formula; symmetry; theory; result
tetragonal Ga2ZnCo9; #123; PBEsol+DMFT; γel 160.6 mJ/(mol K²)
orthorhombic Ni5Co5Y2; #47; DFT-r2SCAN; "E_above_hull 40 meV/atom; E_coh 4.77 eV per atom; N(EF) 0.67 per eV per atom; unrenormalized Sommerfeld coefficient γ0 19.1 mJ/(mol K²); ρ 7.78 g/cm3"